Computed values

r2SCAN+U run on pauflerite (vanadyl sulfate), (1 0 0)-oriented surface, top layer O (out of O3S), then O, V, O2S (out of O3S), O, O and O3S finished: site-projected magnetic moment of the outermost V atoms = 0.65 μ_B
r2SCAN run on LaCoZn2 (space group R3m) finished: volume per atom = 20 Å3/atom